DFT results

Task: estimate the r²SCAN result for BaPt5 (P6/mmm).
Answer: unit-cell volume 116.2 Å³ and number of formula units Z 1

Task: estimate the r²SCAN+U result for CuMgCoO3 (P21/m).
Answer: unit cell volume (72 atoms) 698.4 Å³

Q: What does PBEsol give for In$_6$Al$_2$P$_7$As (#156)?
A: The volume of the unit cell (16 atoms) is 390.5 Å³.

Q: What does r²SCAN0+SOC give for Ga$_2$AlB$_2$Sb$_5$ (#160)?
A: The unit cell volume (hexagonal axes, Z = 3) is 721.4 Å³ and the volume per atom is 24.05 Å³.

Task: estimate the MACE-MPA-0 (machine-learned potential) result for MgSiO3 (C2/m).
Answer: conventional cell volume 208.4 Å³ and number of atoms in the cell 20

Q: What does HSE06 give for Ni$_2$CuIn$_4$ (#139)?
A: The unit cell volume (Z = 2) is 245.0 Å³.

Task: estimate the r²SCAN+SOC result for Ag2HgGeTe4 (I-42m).
Answer: unit cell volume 515.8 Å³ and number of atoms in the cell 16

Task: estimate the rVV10 result for V$_2$Se$_5$ (#59).
Answer: unit cell volume (14 atoms) 405.3 Å³

Task: estimate the r²SCAN result for AgSc$_3$As$_2$Te$_2$ (#115).
Answer: unit cell volume 230.6 Å³, number of atoms in the cell 8 and volume per atom 28.83 Å³

Q: What does vdW-DF-C09 give for LiLa$_2$AuO$_2$Se$_2$ (#115)?
A: The conventional cell volume (8 atoms) is 151.7 Å³.

Q: What does SevenNet-l3i5 (machine-learned potential) give for Li$_4$YTaO$_6$ (#5)?
A: The cell volume V (24 atoms) is 253.5 Å³ and the volume per atom is 10.56 Å³.

Task: estimate the PET-OMat-S (machine-learned potential) result for Cr$_2$TiTaN$_4$ (#8).
Answer: cell volume V (32 atoms) 304.4 Å³

Q: What does r²SCAN give for orthorhombic perovskite TbCoO$_3$?
A: The cell volume is 205.4 Å³ and the number of formula units Z is 4.

Q: What does r²SCAN give for B1 YS?
A: The unit-cell volume is 168.2 Å³ and the number of atoms in the cell is 8.

Q: What does PBEsol give for Pr2O3 (P6/mmm)?
A: The conventional cell volume is 100.9 Å³ and the number of formula units Z is 1.

Task: estimate the r²SCAN result for Sc$_2$Fe$_2$C$_3$ (#12).
Answer: cell volume 160.6 Å³, number of atoms in the cell 14 and volume per atom 11.47 Å³